Q: What does r2SCAN meta-GGA give for tetragonal RhPt9Cu2 (P4/mmm, #123)?
A: The 4d-projected local density of states at the Fermi level per eV per rhodium atom is 1.27, the 5d-projected local density of states at the Fermi level per eV per platinum atom is 0.89 and the 3d-projected local density of states at the Fermi level per eV per copper atom is 0.30.